Calculated properties

Q: What does PET-OMAD-S (machine-learned potential) give for Ga3AlP4 (space group No. 115)?
A: The minimum optical phonon frequency ω_min at the Γ point (imaginary modes negative) is 81.63 cm-1, the mean coefficient of linear thermal expansion at T = 300 K is 4.267 ppm/°C, the overall Grueneisen parameter (T = 300 K) is 0.571, the constant-pressure heat capacity at 300 K is 173.60 J/(mol K) and the S_298.15 is 205.84 J/(mol K).

Task: estimate the a learned potential, quasi-harmonic to first order, at constant pressure, on a structure that the potential relaxed and DFT didn't result for NiSi4P3 (space group No. 25).
Answer: constant-pressure heat capacity at 300 K from a machine-learning potential 161.6 J/(mol K)

Task: estimate the PET-OMAD-S (machine-learned potential) result for V3W (space group No. 225).
Answer: mean coefficient of linear thermal expansion at T = 300 K 7.697 ppm/°C, overall Grueneisen parameter (T = 300 K) 1.602, constant-pressure heat capacity at 300 K 93.68 J/(mol K) and S_298.15 120.20 J/(mol K)

Q: What does PET-OMAD-S (machine-learned potential) give for TaNbRu2Sb2 (space group No. 115)?
A: The mean coefficient of linear thermal expansion at T = 300 K is 5.652 ppm/°C, the overall Grueneisen parameter (T = 300 K) is 1.447, the constant-pressure heat capacity at 300 K is 142.26 J/(mol K) and the S_298.15 is 197.22 J/(mol K).

Q: What does PBEsol, harmonic give for LuCoO3 perovskite?
A: The ω_upper/ω_lower for the first phonon band gap (PBEsol, 1 if none) is 1.08, the zero-point vibrational energy calculated with PBEsol is 67.2 meV/atom and the PBEsol vibrational entropy S_vib at 298 K is 92.5 J/(mol K).

Task: estimate the DFT-PBEsol result for zinc-blende LiBr.
Answer: mean coefficient of linear thermal expansion at T = 300 K 18.63 ppm/°C, overall Grueneisen parameter (T = 300 K) 0.762, constant-pressure heat capacity at 300 K 45.96 J/(mol K) and S_298.15 71.68 J/(mol K)
In experiments on LiBr (Fm-3m), the linear thermal expansion coefficient is 49 10⁻⁶/K (273 K) and the heat capacity is 11.69 cal/(mol K) (298 K). In experiments on LiBr (NaCl structure, Fm-3m), the Grüneisen parameter is 1.88 (298 K, thermal expansion data). In experiments on LiBr (cubic, Fm-3m), the standard entropy is 74.1 J/(mol K) (298 K).

Task: estimate the DFT-PBEsol result for Li3AgCl4 (space group Pm-3m).
Answer: mean coefficient of linear thermal expansion at T = 300 K 39.63 ppm/°C and S_298.15 293.28 J/(mol K)

Task: estimate the DFT-PBE result for cubic BP (at 5 gigapascals).
Answer: mean coefficient of linear thermal expansion at T = 300 K 2.615 ppm/°C, overall Grueneisen parameter (T = 300 K) 0.675, constant-pressure heat capacity at 300 K 28.92 J/(mol K) and S_298.15 19.434 J/(mol K)
Experiment gives BP (cubic, F-43m) at ambient pressure a standard entropy of 6.4 cal/(mol K) (298 K). Experiment gives BP (zincblende, F-43m) at ambient pressure a linear thermal expansion coefficient of 3.65 10⁻⁶/K and a heat capacity of 7.5 cal/(mol K).

Task: estimate the PET-OMAD-S (machine-learned potential) result for hexagonal Li3Sb (space group P63/mmc).
Answer: mean coefficient of linear thermal expansion at T = 300 K 32.65 ppm/°C, CTE perpendicular to c at 300 K -15.04 ppm/°C, linear thermal expansion coefficient parallel to the c axis at 300 K 128 ppm/°C, overall Grueneisen parameter (T = 300 K) 1.468, constant-pressure heat capacity at 300 K 91.72 J/(mol K) and S_298.15 110.00 J/(mol K)

Q: What does r²SCAN, harmonic, at constant volume give for IrSbS (space group No. 29) (element: Sb)?
A: The CV(298 K) from r2SCAN harmonic phonons is 67.8 J/(mol K).

Task: estimate the PET-OMAD-S (machine-learned potential) result for AlBAs2 (space group No. 160).
Answer: S_298.15 91.64 J/(mol K)

Task: estimate the PBEsol, harmonic result for delafossite LaCuO2 (space group No. 166) (element: Cu).
Answer: ω_upper/ω_lower for the first phonon band gap (PBEsol, 1 if none) 1.03, zero-point vibrational energy calculated with PBEsol 49.8 meV/atom, PBEsol vibrational entropy S_vib at 298 K 111.6 J/(mol K), vibrational heat capacity at 298 K from PBEsol harmonic phonon calculations 84.0 J/(mol K), normalized first moment of the Cu partial phonon DOS (PBEsol) 159 cm-1 and single-axis r.m.s. vibration amplitude of copper at 298 K calculated with the PBEsol functional 0.122 Å

Task: estimate the PET-OMAD-S (machine-learned potential) result for LiI (space group Fm-3m).
Answer: mean coefficient of linear thermal expansion at T = 300 K 36.71 ppm/°C, overall Grueneisen parameter (T = 300 K) 1.553, constant-pressure heat capacity at 300 K 50.24 J/(mol K) and S_298.15 83.60 J/(mol K)
In the lab, LiI (Fm-3m) shows a linear thermal expansion coefficient of 58 10⁻⁶/K (NaCl type), a Grüneisen parameter of 2.26 (rock salt, single crystal, 295 K, thermodynamic), a heat capacity of 51.04 J/(mol K) (298 K) and a standard entropy of 86.7 J/(mol K) (cubic, 298 K).

Task: estimate the PBEsol, harmonic result for LuAcWO6 (space group No. 182).
Answer: ω_upper/ω_lower for the first phonon band gap (PBEsol, 1 if none) 1.08, zero-point vibrational energy calculated with PBEsol 61.0 meV/atom, PBEsol vibrational entropy S_vib at 298 K 211.5 J/(mol K) and vibrational heat capacity at 298 K from PBEsol harmonic phonon calculations 176.4 J/(mol K)

Task: estimate the DFT-PBEsol result for BaSrF4 (space group No. 123).
Answer: mean coefficient of linear thermal expansion at T = 300 K 18.35 ppm/°C, overall Grueneisen parameter (T = 300 K) 1.711, constant-pressure heat capacity at 300 K 141.78 J/(mol K) and S_298.15 178.56 J/(mol K)

Q: What does PBEsol, harmonic, at constant volume give for NaInTe2 (space group No. 140) (element: Na)?
A: The vibrational heat capacity at 298 K from PBEsol harmonic phonon calculations is 97.6 J/(mol K).